{"compound": "OsCoNiSi6", "space_group": "P3m1", "method": "DFT-PBEsol", "cell volume [Å³]": 122.0, "number of atoms in the cell": 9, "volume per atom [Å³]": 13.55}